Task: estimate the DD-RSH-CAM result for a Mg-on-Ga antisite defect (Mg_Ga) in MgGa2GeN4 (I-42m, no. 121) (remark: further charges may be stable).
Answer: acceptor ionization energy (-1/0) 0.89 eV and (-1/0) charge transition level below the CBM 3.06 eV